Q: What does r²SCAN+rVV10 give for KNaTe (No. 62) (T/K = 300)?
A: The single-grain lattice thermal conductivity κ_l (a axis, 100 nm grain) is 0.86 W/mK, the intragranular κ_lat along the b axis (grain size 100 nm) is 1.2 W/mK and the lattice thermal conductivity along the c axis within a single 100 nm grain is 0.99 W/mK.

Task: estimate the r2SCAN result for CaPdVO5 (No. 2) (T/K = 300).
Answer: single-grain lattice thermal conductivity κ_l (a axis, 100 nm grain) 2.6 W/mK, intragranular κ_lat along the b axis (grain size 100 nm) 2.3 W/mK and lattice thermal conductivity along the c axis within a single 100 nm grain 3.2 W/mK

Q: What does r2SCAN give for PdGaCrO6 (No. 102) (T/K = 600)?
A: The single-grain lattice thermal conductivity κ_l (a axis, 100 nm grain) is 5.4 W/mK, the intragranular κ_lat along the b axis (grain size 100 nm) is 5.4 W/mK and the lattice thermal conductivity along the c axis within a single 100 nm grain is 6.0 W/mK.

Q: What does r2SCAN give for ScAlO3 (R-3) (at 600 K)?
A: The single-grain lattice thermal conductivity κ_l (a axis, 100 nm grain) is 5.9 W/mK, the intragranular κ_lat along the b axis (grain size 100 nm) is 5.9 W/mK and the lattice thermal conductivity along the c axis within a single 100 nm grain is 5.7 W/mK.